ullmannite-type PdSbTe by r²SCAN+rVV10 → volume of the conventional unit cell (Z = 4) 284.5 Å³
In3Ga3NP4As [P1] by r²SCAN+D3(BJ)-ATM → conventional cell volume 254.0 Å³, number of atoms in the cell 12
Hf2HTe [P4/nmm] by DFT-r2SCAN → cell volume (Z = 2) 149.8 Å³
tetragonal Cu$_2$CdPbS$_4$ [I-42m] by DFT (LDA) → unit-cell volume 333.8 Å³, number of atoms in the cell 16
orthorhombic MoCoRh$_5$Pb [Pmmm] by DFT (LDA) → cell volume V 111.8 Å³, number of formula units Z 1
MoPtAu [Cmmm] by HISS → cell volume V 187.7 Å³, number of atoms in the cell 12, volume per atom 15.64 Å³
hexagonal La$_5$Ge$_3$S [P6$_3$/mcm] by DFT-r2SCAN → cell volume V (Z = 2) 512.3 Å³
orthorhombic FeCoNi$_3$ [Cmcm] by OFR2 → conventional cell volume 212.2 Å³, number of atoms in the cell 20
YSb3 [Pmm2] by r²SCAN+rVV10 → cell volume V (4 atoms) 120.4 Å³, volume per atom 30.10 Å³
orthorhombic Sc$_3$RhCo$_2$Ge$_3$ [Amm2] by r²SCAN+rVV10 → cell volume 276.5 Å³, number of formula units Z 2
rhombohedral Na$_3$AuS$_2$ [R32] by DFT (LDA) → unit-cell volume (hexagonal axes) 505.7 Å³, number of formula units Z 3
orthorhombic PtSbAs [Pca2$_1$] by DFT-HSE06 → unit cell volume (12 atoms) 241.4 Å³